{"compound": "BiTeI", "space_group": "P21/m", "system": "interstitial Te", "method": "r2SCAN+rVV10 with HSE06 band edges", "remark": "further charges may be stable", "ZPL position for electron capture by a center of charge +1 [eV]": 1.08, "reorganization energy for electron capture by the q = +1 defect [eV]": 0.24, "Eem (radiative e⁻ capture, initial charge +1) [eV]": 0.83, "PL FWHM (300 K, electron capture, initial charge +1) [eV]": 0.27}